DFT results

We ran r2SCAN on monoclinic KNdW2O8 (potassium neodymium double tungstate) (No. 12) and found that its isochoric heat capacity (50 K) is 46 J/(mol K), its isochoric heat capacity (100 K) is 108 J/(mol K), its isochoric heat capacity (200 K) is 186 J/(mol K), its isochoric heat capacity (298 K) is 227 J/(mol K), its isochoric heat capacity (600 K) is 275 J/(mol K) and its isochoric heat capacity (1000 K) is 289 J/(mol K).